DFT results

Within r²SCAN, In3GaTeS3 [Pm] is found to have a conventional cell volume of 208.8 Å³, a number of formula units Z of 1 and a volume per atom of 26.11 Å³.

auric oxide (Au2O3) [Fdd2] was studied in GGA-PBEsol, where its conventional cell volume equals 524.6 Å³ and its number of atoms in the cell equals 40.

SnPtS2Te2 [P3m1] was studied in PBE+D3(BJ), where its conventional cell volume equals 137.6 Å³, its number of formula units Z equals 1 and its volume per atom equals 22.93 Å³.

Within r²SCAN, In3BAs4 [Cm] is found to have a conventional cell volume of 389.2 Å³ and a number of formula units Z of 2.

Within r²SCAN, Cd3(SeO3)2Cl2 [C2/m] is found to have a conventional cell volume (26 atoms) of 452.4 Å³.

Tl2HfCl4IBr [Cm] was studied in vdW-DF-C09, where its conventional cell volume equals 524.1 Å³ and its number of atoms in the cell equals 18.

KNa2P [R3m] was studied in GGA-PBEsol, where its conventional cell volume (hexagonal axes) equals 354.6 Å³ and its number of atoms in the cell equals 12.

Within rVV10, Cu5SbTe2 [I4/mmm] is found to have a conventional cell volume (16 atoms) of 313.9 Å³.

Within r2SCAN+rVV10, sodium perrhenate (NaReO4) [I4_1/amd] is found to have a conventional cell volume (24 atoms) of 378.6 Å³.

Li2Sn2Ge [P4/mbm] was studied in r²SCAN, where its conventional cell volume (Z = 2) equals 208.9 Å³.

SrPdF6 [R-3] was studied in r²SCAN, where its conventional cell volume (hexagonal axes, 24 atoms) equals 363.6 Å³.

Hf2STe3 [C2/m] was studied in rVV10, where its conventional cell volume equals 734.9 Å³ and its number of formula units Z equals 4.

Within GGA-PBEsol, NiAs-type BiNi [P63/mmc] is found to have a conventional cell volume of 75.41 Å³ and a number of atoms in the cell of 4.

Within r²SCAN, CsCu3Sc2S5 [Cmcm] is found to have a conventional cell volume (44 atoms) of 848.3 Å³.

Within r2SCAN+D3, Na2(OH)2·H2O [Amm2] is found to have a conventional cell volume of 156.8 Å³, a number of atoms in the cell of 18 and a volume per atom of 8.710 Å³.

Within LDA, Mg2Hg2SeTe3 [P-4m2] is found to have a conventional cell volume of 255.9 Å³, a number of formula units Z of 1 and a volume per atom of 31.99 Å³.